hexagonal TiB₂(10-12) on top of tetragonal Ag₂BaGeS₄(001)
functional: r2SCAN+rVV10
remark: this method failed a lab check: work of separation
work per unit area to separate the interface into two free surfaces: 2.32 J m-2

hexagonal La(0001) on top of orthorhombic LaRh(001)
functional: r2SCAN+rVV10
work per unit area to separate the interface into two free surfaces: 2.17 J m-2
minimum distance across the interface d_min: 2.46 Å
CPD: 0.19 eV

orthorhombic Pd₃Te₂(010) on top of cubic MgAl₂O₄(110)
functional: r2SCAN+rVV10
remark: this method failed a lab check: work of separation
work per unit area to separate the interface into two free surfaces: 0.851 J m-2

L10 MnPt(001) on top of monoclinic Ba₂ZnO₃(001)
functional: r2SCAN+rVV10
remark: this method failed a lab check: work of separation
work per unit area to separate the interface into two free surfaces: 1.19 J m-2

orthorhombic Mo₂C(010) on top of cubic Na₂S(111)
functional: r2SCAN+rVV10
remark: this method failed a lab check: work of separation
work per unit area to separate the interface into two free surfaces: 0.957 J m-2

orthorhombic Sr₃GeO(100) on top of rhombohedral RhF₃(10-14)
functional: r2SCAN+rVV10
work per unit area to separate the interface into two free surfaces: 3.19 J m-2
minimum distance across the interface d_min: 2.36 Å

cubic ScPt₃(100) on top of tetragonal BaO₂(001)
functional: r2SCAN+rVV10
remark: this method failed a lab check: work of separation
work per unit area to separate the interface into two free surfaces: 4.01 J m-2

tetragonal Cu₂ZnGeS₄(001) on top of orthorhombic ZnGeN₂(010)
functional: r2SCAN+rVV10
work per unit area to separate the interface into two free surfaces: 1.30 J m-2
minimum distance across the interface d_min: 1.90 Å
interface dipole barrier: -0.797 eV

F-43m SiC(100) on Pa-3 RuSe2(100)
functional: r2SCAN+rVV10
work per unit area to separate the interface into two free surfaces: 3.24 J m-2
minimum distance across the interface d_min: 1.93 Å
interface dipole barrier: 1.59 eV

TaN-ended ε-Fe2N-type Ta₂N(11−21)/Mo(110) interface
functional: r2SCAN+rVV10
reversible work per unit area to separate the interface into two free surfaces: 4.62 J m-2
work of adhesion (lesser of the work of separation and twice the metal surface energy): 4.62 J m-2
angle of contact: 68.3 deg
interfacial distance: 2.31 Å

orthorhombic PdS₂(001) on top of cubic ZnSe(100)
functional: r2SCAN+rVV10
work per unit area to separate the interface into two free surfaces: 0.46 J m-2
minimum distance across the interface d_min: 2.59 Å
interface dipole barrier: -0.54 eV

Im-3m Cr(111) on P63/mmc La(0001)
functional: r2SCAN+rVV10
work per unit area to separate the interface into two free surfaces: 2.98 J m-2
minimum distance across the interface d_min: 2.73 Å
CPD: 0.50 eV